Simulation summary

Calculations on trigonal Be2 Po1 Te1 (space group P3m1) with r2SCAN+rVV10 yield a volume of the conventional unit cell (4 atoms) of 94.64 Å³.
With GGA-PBE, we obtain for omega-phase titanium a cell volume V of 51.46 Å³ and a number of atoms in the cell of 3.
With r2SCAN+U, we obtain for gamma-copper(II) pyrovanadate a unit cell volume of 268.4 Å³ and a number of formula units Z of 2.
With r2SCAN+rVV10, we obtain for CsRbSc2S4 (space group Pm) a volume of the conventional unit cell of 198.8 Å³, a number of formula units Z of 1 and a volume per atom of 24.85 Å³.
With r2SCAN meta-GGA, we obtain for monoclinic Ba1 O12 P2 W2 (space group P21/c) a unit cell volume of 461.4 Å³ and a number of atoms in the cell of 34.
Calculations on hexagonal Si1 Ti2 (space group P63/mmc) with r2SCAN meta-GGA yield a conventional cell volume (Z = 2) of 89.76 Å³.
Calculations on AlFe (space group Pm-3m) with PET-OMat-S (machine-learned potential) yield a cell volume V (Z = 1) of 23.76 Å³.
With r2SCAN meta-GGA, we obtain for Ca2PdGe3 (space group P6/mmm) a cell volume of 262.2 Å³ and a number of formula units Z of 2.
With r2SCAN meta-GGA, we obtain for orthorhombic Au2 Nb1 Ni3 (space group Cmmm) a volume of the unit cell (Z = 2) of 166.6 Å³.
With GGA-PBEsol, we obtain for tetragonal ordered W0.75Mo0.25O3 (space group P4mm) a volume of the conventional unit cell (16 atoms) of 223.0 Å³ and a volume per atom of 13.94 Å³.
Calculations on BaMgBiCl (space group P4/nmm) with MACE-MPA-0 (machine-learned potential) yield a unit cell volume of 296.6 Å³ and a number of formula units Z of 2.
With HSE06 hybrid DFT, we obtain for tetragonal Ag1 Sc1 Y2 (space group P4mm) a unit cell volume (Z = 1) of 109.1 Å³ and a volume per atom of 27.26 Å³.
Calculations on rhombohedral Au1 Hf1 Pd4 Zn2 (space group R-3m) with GGA-PBE yield a unit cell volume (hexagonal axes, 24 atoms) of 386.8 Å³.
With r2SCAN meta-GGA, we obtain for TlZn3GaO6 (space group R3m) a volume of the unit cell (hexagonal axes, Z = 3) of 400.0 Å³.
Calculations on TiNiSi-type MnCoGe with GGA-PBEsol yield a unit-cell volume (Z = 4) of 148.2 Å³.
With r2SCAN meta-GGA, we obtain for Ta4Pt5Pd (space group P4/mmm) a unit cell volume of 159.6 Å³ and a number of formula units Z of 1.
Calculations on monoclinic ordered HfTi0.5Zr1.5N2 (space group Cm) with PW91 yield a unit cell volume of 279.6 Å³ and a number of atoms in the cell of 20.
Calculations on hexagonal ruthenium metal (space group P63/mmc) with MACE-MPA-0 (machine-learned potential) yield a volume of the conventional unit cell (4 atoms) of 55.80 Å³.
Calculations on BiAlO3 (space group P4mm) with GGA-PBEsol yield a volume of the unit cell (5 atoms) of 58.39 Å³ and a volume per atom of 11.68 Å³.
With r2SCAN meta-GGA, we obtain for CaPtAl4Si2 (space group P-3m1) a unit cell volume (24 atoms) of 474.0 Å³.
With EAM (force field), we obtain for hexagonal titanium aluminide (space group P-6m2) a volume of the unit cell of 33.16 Å³ and a number of formula units Z of 1.
Calculations on monoclinic Ba2 Nb2 O7 (space group C2/m) with mBEEF yield a cell volume of 452.5 Å³, a number of formula units Z of 2 and a volume per atom of 20.57 Å³.
Calculations on monoclinic Au1 Pd8 Se2 (space group Cm) with r2SCAN meta-GGA yield a conventional cell volume (Z = 2) of 354.0 Å³ and a volume per atom of 16.09 Å³.
Calculations on tetragonal F4 Ge7 Se12 (space group P-4) with HSE06+D3 yield a unit-cell volume (23 atoms) of 543.7 Å³ and a volume per atom of 23.64 Å³.